LiAgNiF4 in Imma
functional: r2SCAN+U
net magnetic moment: 0.00 μB/atom

C16H16N2O2S in P-1
functional: r2SCAN+rVV10
computed band gap: 2.48 eV

monolayer PtS2 on AuAl2(111)
functional: r2SCAN+rVV10
remark: the sheet didn't stay whole
unrelaxed work of separation: 1.11 J/m²
spacing: 2.19 Å
work function of the contact: 4.52 eV
change of vacuum level on adding the sheet: 0.684 eV

RbRh(SO4)2 in C2/m
functional: r²SCAN
energy above hull: 0.0 meV/atom
cohesive energy: 4.39 eV/atom
density: 3.73 g/cm³

Ta5Tc3 in P4/mmm
functional: r²SCAN
colour CIELAB (L*): 81
colour CIELAB (a*): 0.00
colour CIELAB (b*): 0.00
colour CIELAB (C*): 0.00

FeOF in Pmc21
functional: r²SCAN
Curie Weiss temperature: -1440 K

Li4TeO5 in P-1, S atom occupying an O lattice site (site 5 of 5), 1 in 20
functional: HISS
computed widest gap near the Fermi level: 4.722 eV
computed gap between filled and empty levels: 4.722 eV

CaLa2HfO6 in P2_1/c
functional: r²SCAN
highest polar longitudinal frequency: 626 cm-1